[DD-r2SCANH with spin-orbit coupling] TaLi5O5 (space group C2/m, monoclinic): excess of the least direct gap over the band gap by DD-r2SCANH = 0.07 eV